Computed values

DFT (r2SCAN) gives LaNiIr in P-6m2 an energy above hull of 33 meV/atom, a cohesive energy of 5.78 eV/atom, a states at Fermi level of 0.33 per eV per atom, an unenhanced Sommerfeld coefficient of 2.37 mJ/(mol K²), a density of 10.56 g/cm³ and a formation energy with spin-orbit coupling of -0.528 eV/atom.
DFT (r2SCAN) predicts that intermetallic BaRhAl$_4$ in Pmma, #51 has an energy above hull of 14 meV/atom, a cohesive energy of 4.23 eV/atom, a states at Fermi level of 0.32 per eV per atom, an unenhanced Sommerfeld coefficient of 4.62 mJ/(mol K²) and a density of 4.46 g/cm³.
DFT (r2SCAN) predicts that the magnesium zirconium selenide MgZr$_2$Se$_4$ in P2/m, #10 has an energy above hull of 54 meV/atom, a cohesive energy of 4.82 eV/atom, a states at Fermi level of 0.41 per eV per atom, an unenhanced Sommerfeld coefficient of 6.72 mJ/(mol K²) and a density of 5.41 g/cm³.
DFT (r2SCAN) gives intermetallic PtAuAl$_2$ in P4mm, #99 an energy above hull of 87 meV/atom, a cohesive energy of 4.78 eV/atom, a states at Fermi level of 0.26 per eV per atom, an unenhanced Sommerfeld coefficient of 2.44 mJ/(mol K²), a density of 11.75 g/cm³ and a formation energy with spin-orbit coupling of -0.706 eV/atom.
DFT (r2SCAN) predicts that the barium strontium germanide Ba$_2$Sr$_3$Ge$_4$ in P2$_1$/c, #14 has an energy above hull of 17 meV/atom, a cohesive energy of 3.46 eV/atom, a states at Fermi level of 0.59 per eV per atom, an unenhanced Sommerfeld coefficient of 12.51 mJ/(mol K²) and a density of 4.62 g/cm³.
DFT (r2SCAN) gives intermetallic SrMg$_3$Al in P2$_1$/m, #11 an energy above hull of 49 meV/atom, a cohesive energy of 2.19 eV/atom, a states at Fermi level of 0.49 per eV per atom, an unenhanced Sommerfeld coefficient of 5.75 mJ/(mol K²) and a density of 2.28 g/cm³.
DFT (r2SCAN) predicts that intermetallic CaPt$_2$Ga$_4$ in Pnma, #62 has an energy above hull of 10 meV/atom, a cohesive energy of 4.31 eV/atom, a states at Fermi level of 0.37 per eV per atom, an unenhanced Sommerfeld coefficient of 6.09 mJ/(mol K²), a density of 9.61 g/cm³ and a formation energy with spin-orbit coupling of -0.756 eV/atom.
DFT (r2SCAN) predicts that intermetallic LiMgGa$_4$ in P$\bar{6}$m2, #187 has an energy above hull of 0.0 meV/atom, a cohesive energy of 2.67 eV/atom, a states at Fermi level of 0.25 per eV per atom, an unenhanced Sommerfeld coefficient of 3.54 mJ/(mol K²) and a density of 4.84 g/cm³.
DFT (r2SCAN) gives intermetallic Ti$_2$NiRh in P4/mmm, #123 an energy above hull of 58 meV/atom, a cohesive energy of 5.43 eV/atom, a states at Fermi level of 0.98 per eV per atom, an unenhanced Sommerfeld coefficient of 9.28 mJ/(mol K²) and a density of 7.61 g/cm³.
DFT (r2SCAN) predicts that the vanadium arsenide V$_{12}$As$_7$ in P$\bar{6}$, #174 has an energy above hull of 44 meV/atom, a cohesive energy of 4.56 eV/atom, a states at Fermi level of 0.49 per eV per atom, an unenhanced Sommerfeld coefficient of 21.8 mJ/(mol K²) and a density of 6.89 g/cm³.
Measurements on VMoC (hexagonal) find a Sommerfeld coefficient of 3.15 mJ/(mol K²) (low-temperature specific heat). DFT (r2SCAN) predicts that VMoC in P3m1 has an energy above hull of 72 meV/atom, a cohesive energy of 6.33 eV/atom, a states at Fermi level of 0.47 per eV per atom, an unenhanced Sommerfeld coefficient of 3.33 mJ/(mol K²) and a density of 7.57 g/cm³.
DFT (r2SCAN) gives intermetallic Pd$_2$CuAu$_6$ in C2/m, #12 an energy above hull of 51 meV/atom, a cohesive energy of 3.67 eV/atom, a states at Fermi level of 0.28 per eV per atom, an unenhanced Sommerfeld coefficient of 5.85 mJ/(mol K²), a density of 16.34 g/cm³ and a formation energy with spin-orbit coupling of -0.053 eV/atom.
DFT (r2SCAN) predicts that intermetallic Y$_2$Th in R$\bar{3}$m, #166 has an energy above hull of 8 meV/atom, a cohesive energy of 4.72 eV/atom, a states at Fermi level of 1.12 per eV per atom, an unenhanced Sommerfeld coefficient of 7.89 mJ/(mol K²), a density of 6.99 g/cm³ and a formation energy with spin-orbit coupling of 0.006 eV/atom.
DFT (r2SCAN) predicts that cubic Laves phase Ni$_2$Gd has an energy above hull of 0.0 meV/atom, a cohesive energy of 4.78 eV/atom, a states at Fermi level of 0.38 per eV per atom, an unenhanced Sommerfeld coefficient of 2.70 mJ/(mol K²) and a density of 10 g/cm³.
DFT (r2SCAN) gives YSc4Mg in P4/mmm an energy above hull of 76 meV/atom, a cohesive energy of 3.62 eV/atom, a states at Fermi level of 0.91 per eV per atom, an unenhanced Sommerfeld coefficient of 12.90 mJ/(mol K²) and a density of 3.13 g/cm³.
DFT (r2SCAN) predicts that Sc3MgZn4 in I4/mmm has an energy above hull of 0.0 meV/atom, a cohesive energy of 2.83 eV/atom, a states at Fermi level of 0.40 per eV per atom, an unenhanced Sommerfeld coefficient of 7.52 mJ/(mol K²) and a density of 4.86 g/cm³.